Simulation summary

formula	space group	theory	result
Ti4H5	P-42m	PBE	conventional cell volume 81.70 Å³; number of atoms in the cell 9
Ga6NP3Sb2	No. 156	PBE	cell volume V (12 atoms) 265.8 Å³; volume per atom 22.15 Å³
Rb3Sb2Br9	No. 164	r2SCAN+rVV10	conventional cell volume 497.4 Å³; number of formula units Z 1
Sc4Tc3Ni	Im-3m	r2SCAN	cell volume (16 atoms) 264.6 Å³